Simulation summary

## orthorhombic ZrRhNaO4 [Imma], Zr interstitial (Zr_i)
r²SCAN with HSE06 band edges results
remark: further charges may be stable
ZPL (h⁺ capture at q = +2): 1.62 eV
ΔE_b (classical, nonradiative hole capture, q = +2): 0.05 eV

## tetragonal BiTeO [I4/mmm]
SG4 results
atomic volume: 23 Å³ per atom

## cubic FeNaCs2F6 [Fm-3m]
r²SCAN with spin–orbit coupling results
magnetocrystalline anisotropy energy per unit volume: -0.027 MJ/m³
E_MCA: -0.028 meV per magnetic atom

## monoclinic Sr5N2Se2 [C2/m]
DFT (PBEsol) results
remark: without LO-TO splitting
highest phonon wavenumber at q = 0 (without LO–TO splitting): 365 cm^-1

## tetragonal InTiZr2N [P4/mmm]
r2SCAN meta-GGA results
atomic volume: 17 Å³ per atom

## tetragonal Mn2P [I4/mcm]
DFT (PBEsol) results
softest optical mode frequency at q = 0 (negative if unstable): 197.0 cm^-1

## rhombohedral ordered Cd0.2Zn0.8S [R3m]
DFT (PBEsol) results
softest optical mode frequency at q = 0 (negative if unstable): 37.90 cm^-1
average high-frequency dielectric constant: 6.198
orientationally averaged refractive index in the long-wavelength limit: 2.490
experimental value: Cd0.2Zn0.8S (alloy): electronic permittivity = 5.1 (infrared reflection)

## cubic Pb4P6N12S [I-43m]
r2SCAN meta-GGA results
average net Bader charge per Pb atom: 1.28 e
average net Bader charge per P atom: 3.67 e
average net Bader charge per N atom: -2.17 e
average net Bader charge per S atom: -1.08 e

## PdSn11S24 [R-3]
HSE06+D3 results
E_form: -0.5 eV per atom

## hexagonal ZnKP [P63/mmc], keeping the RbZnP lattice
MACE-MPA-0 (machine-learned potential) results
softest optical mode frequency at q = 0 (negative if unstable): 38.83 cm^-1

## D022 Mn3Ge
r2SCAN meta-GGA results
g(E_F): 0.48 per eV per atom

## HoCoO3 [Pnma]
r²SCAN+U results
elastic stiffness constant C11: 340 GPa
elastic stiffness constant C12: 144 GPa
elastic stiffness constant C13: 191 GPa
elastic stiffness constant C22: 420 GPa
elastic stiffness constant C23: 137 GPa
elastic stiffness constant C33: 336 GPa

## triclinic W2CuYO8 [P-1], Nb on the W site (Nb_W)
HSE06 hybrid DFT results
remark: further charges may be stable
(-/0) charge transition level above the VBM: 0.66 eV
(-/0) charge transition level below the CBM: 1.70 eV

## trigonal Ga3As2Se [P-3m1]
HSE06 hybrid DFT results
theoretical band gap E_g: 0.0 eV

## orthorhombic NiSr2Si3 [Pmm2]
r2SCAN meta-GGA results
ρλ along the worst axis: 33.4 ×10⁻¹⁶ Ω m²

## orthorhombic MgTl2RbF5 [Immm]
r2SCAN meta-GGA results
2p orbital population per F atom (occupied states): 5.7
centre of gravity of the occupied F 2p states with respect to the top of the valence band: -2.21 eV

## monoclinic Ga2In5Mg5 [C2/m]
r2SCAN meta-GGA results
elastic stiffness constant C46: 1.0 GPa

## monoclinic GaCaO2Br [C2/m]
r2SCAN meta-GGA results
4p orbital population per Br atom (occupied states): 5.7
centre of gravity of the occupied Br 4p states with respect to the top of the valence band: -1.31 eV

## cubic Mg2C [Fm-3m]
DFT (PBEsol) results
theoretical band gap E_g: 0.7 eV

## monoclinic Be4HgSe5 [C2]
r²SCAN+rVV10 results
calculated density: 5.52 g/cm3
decomposition energy (negative if stable): 41 meV per atom
cohesive energy: 3.74 eV per atom

## cubic perovskite RbMgF3 [Pm-3m], holes
HSE06 with spin–orbit coupling results
Seebeck coefficient (1e+18 cm⁻³ doping, 900 K): 931 uV/K
Seebeck coefficient (1e+19 cm⁻³ doping, 900 K): 733 uV/K
Seebeck coefficient (1e+20 cm⁻³ doping, 900 K): 535 uV/K
Seebeck coefficient (1e+21 cm⁻³ doping, 900 K): 337 uV/K

## rhombohedral Zn3RuY2 [R-3m]
r2SCAN meta-GGA results
4d-projected local density of states at the Fermi level per eV per yttrium atom: 0.77
4d-projected local density of states at the Fermi level per eV per ruthenium atom: 0.62
3d-projected local density of states at the Fermi level per eV per zinc atom: 0.013

## rhombohedral NpAc6O12 [R-3]
HSE06 hybrid DFT results
theoretical lowest direct bandgap: 3.68 eV
theoretical band gap with SOC: 3.32 eV

## tetragonal Au3AcSi [I4mm]
r2SCAN meta-GGA results
unscreened free-carrier plasma energy ħω_p: 4.72 eV
lowest principal unscreened plasma frequency: 4.59 eV
first (lowest) plasmon energy: 12.33 eV
localised surface plasmon Q factor (−ε_1/ε_2) for 633 nm light: 1.2
fraction of incident sunlight absorbed by an opaque specimen: 35 %
daylight transmission at 10 nm thickness: 33 %

## CePt2In [P63/mmc]
r2SCAN meta-GGA results
density of states at the Fermi level with spin-orbit coupling: 1.23 per eV per atom

## rhombohedral K3SbSe3 [R3m]
DFT (PBEsol) results
B_0: 15 GPa

## Zr6CoP2 [P-62m]
r2SCAN meta-GGA results
g(E_F): 0.90 per eV per atom

## orthorhombic U2Ra2O7 [Imma], temperature: 600, mass of: Ra, mass: 137.3
Boltzmann equation in r²SCAN+U, with Ra's mass set to 137.3 results
remark: without scattering by spins
r2SCAN+U Boltzmann-transport lattice thermal conductivity κ_lat at 600 K, averaged over x, y and z, with the mass of one element artificially changed: 1.32 W/m-K
lattice thermal conductivity along the most conductive direction at 600 K from the Boltzmann transport equation (r2SCAN+U, atomic mass of one element changed): 1.36 W/m-K
lowest directional κ_L at 600 K (r2SCAN+U, phonon BTE, one element's mass altered): 1.27 W/m-K
ratio of highest to lowest directional lattice thermal conductivity at 600 K from the Boltzmann transport equation with r2SCAN+U and a modified atomic mass for one element: 1.07
average κ_L without isotope scattering at 600 K (r2SCAN+U BTE, one element's mass changed): 1.32 W/m-K
r²SCAN+U phonon BTE thermal conductivity in the a direction at 600 K with a modified mass for one atomic species: 1.27 W/m-K

## YGaAl2N4 [Pmm2]
r2SCAN meta-GGA results
softest optical mode frequency at q = 0 (negative if unstable): 131.2 cm^-1
average high-frequency dielectric constant: 5.400
orientationally averaged refractive index in the long-wavelength limit: 2.324

## cubic BaK6Cl8 [Fm-3m]
r²SCAN+rVV10 shifted to the HSE06 gap results
direct-transition absorption onset at α = 10 × 10⁴ cm⁻¹: 7.29 eV
optical absorption coefficient for vertical transitions at a wavelength of 589 nm: 0.00 per μm
ideal solar cell efficiency for a 0.5 μm thick absorber with direct absorption only: 0.0 %

## hexagonal In2PtIrMg4 [P-6m2]
PET-OMat-S (machine-learned potential) results
remark: without LO-TO splitting
highest phonon wavenumber at q = 0 (without LO–TO splitting): 293 cm^-1

## hexagonal CuNb2C [P63/mmc]
r2SCAN meta-GGA results
NN Nb–C separation: 2.18 Å
NN Nb–Cu separation: 2.75 Å